| crystal | symmetry | method | energy width ΔE of the transparent range above the lowest plasmon resonance [eV] | hyperbolic window width ΔE [eV] | CIELAB chroma | L* colour parameter | colour coordinate a* | b* value |
|---|---|---|---|---|---|---|---|---|
| AlB2-type yttrium diboride | P6/mmm, No. 191 | r²SCAN | 0.00 | 0.00 | 6 | 65 | 0.00 | 5.9 |